Computed values

Q: What does r2SCAN give for Zn_Ga-N_O in β-gallium sesquioxide (space group C2/m) (remark: the host may rearrange around N_O–Zn_Ga(+4))?
A: The pair binding energy (positive means attraction) for (N_O–Zn_Ga)^4+ formed from N_O^4+ + Zn_Ga^0 is 1.24 eV.

Q: What does HSE06 give for C_i-As_C in cubic diamond (carbon)?
A: The pair binding energy (positive means attraction) for Fermi level at the valence band maximum is 0.33 eV, the pair binding energy (positive means attraction) for Fermi level in the middle of the gap is 2.68 eV, the pair binding energy (positive means attraction) for Fermi level at the conduction band minimum is 5.06 eV and the pair binding energy (positive means attraction) for neutral pair from neutral constituents is 5.12 eV.

Task: estimate the PBE0 result for Si_N-C_N in β-trisilicon tetranitride (space group P63/m).
Answer: pair binding energy (positive means attraction) for (C_N–Si_N)^0 formed from C_N^- + Si_N^+ 2.42 eV and pair binding energy (positive means attraction) for (C_N–Si_N)^2- formed from C_N^- + Si_N^- -0.24 eV

Q: What does r2SCAN give for a vacancy of S next to interstitial H in zinc-blende ZnS (space group F-43m)?
A: The pair binding energy (positive means attraction) for (V_S–H_i)^3+ formed from V_S^2+ + H_i^+ is -0.70 eV, the pair binding energy (positive means attraction) for (V_S–H_i)^+ formed from V_S^0 + H_i^+ is 2.11 eV and the pair binding energy (positive means attraction) for (V_S–H_i)^- formed from V_S^0 + H_i^- is 1.51 eV.

Task: estimate the PBE0 result for F on O's site next to F on O's site in α-quartz GeO2 (space group P3121).
Answer: pair binding energy (positive means attraction) for (F_O–F_O)^2+ formed from F_O^+ + F_O^+ -0.36 eV, pair binding energy (positive means attraction) for (F_O–F_O)^0 formed from F_O^- + F_O^+ 1.86 eV and pair binding energy (positive means attraction) for (F_O–F_O)^2- formed from F_O^- + F_O^- -0.38 eV

Task: estimate the HSE06 result for Sb_Si-Bi_Si in diamond cubic elemental silicon.
Answer: pair binding energy (positive means attraction) for Fermi level at the valence band maximum -0.50 eV, pair binding energy (positive means attraction) for Fermi level in the middle of the gap -0.50 eV, pair binding energy (positive means attraction) for Fermi level at the conduction band minimum 0.09 eV and pair binding energy (positive means attraction) for neutral pair from neutral constituents 0.09 eV

Task: estimate the r2SCAN result for Sr_Zr-Ge_Zr in monoclinic zirconium(IV) oxide (remark: the host may rearrange around Ge_Zr–Sr_Zr(0); the host may rearrange around Sr_Zr(0)).
Answer: pair binding energy (positive means attraction) for (Ge_Zr–Sr_Zr)^0 formed from Ge_Zr^0 + Sr_Zr^0 1.20 eV

Q: What does r2SCAN give for O_i-P_C in 4H-carborundum (space group P63mc)?
A: The pair binding energy (positive means attraction) for (P_C–O_i)^- formed from P_C^+ + O_i^2- is 0.95 eV.

Task: estimate the r2SCAN result for O on S's site next to a vacancy of S in 2H-WS2 (space group P63/mmc).
Answer: pair binding energy (positive means attraction) for (O_S–V_S)^0 formed from O_S^0 + V_S^0 0.05 eV and pair binding energy (positive means attraction) for (O_S–V_S)^- formed from O_S^0 + V_S^- 0.06 eV

Q: What does HSE06 give for P_N-C_Ga in wurtzite gallium mononitride (remark: C_Ga–P_N(+5) may not be converged; C_Ga–P_N can rearrange into a lower defect)?
A: The pair binding energy (positive means attraction) for (C_Ga–P_N)^5+ formed from C_Ga^2+ + P_N^+ + 2 h⁺ is 2.81 eV.

Q: What does HSE06 give for F_O-Al_Sn in rutile tin(IV) oxide?
A: The pair binding energy (positive means attraction) for Fermi level at the valence band maximum is 0.14 eV, the pair binding energy (positive means attraction) for Fermi level in the middle of the gap is 0.80 eV, the pair binding energy (positive means attraction) for Fermi level at the conduction band minimum is 0.80 eV and the pair binding energy (positive means attraction) for neutral pair from neutral constituents is 2.89 eV.

Q: What does r2SCAN give for B_Mg-Al_Mg in rock-salt magnesium monoxide (remark: Al_Mg–B_Mg can rearrange into a lower defect)?
A: The pair binding energy (positive means attraction) for (Al_Mg–B_Mg)^2+ formed from Al_Mg^+ + B_Mg^+ is 0.00 eV and the pair binding energy (positive means attraction) for (Al_Mg–B_Mg)^+ formed from Al_Mg^+ + B_Mg^0 is 0.26 eV.

Task: estimate the HSE06 result for H_i-V_La in hexagonal lanthanum sesquioxide (remark: the host may rearrange around v_La–H_i(+1); the host may rearrange around v_La(0)).
Answer: pair binding energy (positive means attraction) for Fermi level at the host's own trapped hole's level 1.08 eV

Q: What does HSE06 give for As on Ga's site next to As on Ga's site in zinc-blende GaAs (space group F-43m) (remark: the host may rearrange around As_Ga–As_Ga(0))?
A: The pair binding energy (positive means attraction) for Fermi level at the conduction band minimum is 0.36 eV and the pair binding energy (positive means attraction) for neutral pair from neutral constituents is 0.36 eV.

Q: What does HSE06 give for N_O-Mg_Cu in cuprite red copper oxide (remark: Mg_Cu–N_O(0) has rearranged away from the named sites)?
A: The pair binding energy (positive means attraction) for (Mg_Cu–N_O)^0 formed from Mg_Cu^+ + N_O^- is 1.10 eV.

Task: estimate the HSE06 result for F_O-Al_Zr in hafnium zirconate (HfZrO4) (space group Pc) (ordered arrangement of the alloy atoms).
Answer: pair binding energy (positive means attraction) for (Al_Zr–F_O)^+ formed from Al_Zr^0 + F_O^+ 0.19 eV, pair binding energy (positive means attraction) for (Al_Zr–F_O)^0 formed from Al_Zr^- + F_O^+ 0.56 eV, pair binding energy (positive means attraction) for (Al_Zr–F_O)^- formed from Al_Zr^- + F_O^0 0.42 eV and pair binding energy (positive means attraction) for (Al_Zr–F_O)^2- formed from Al_Zr^- + F_O^- 0.25 eV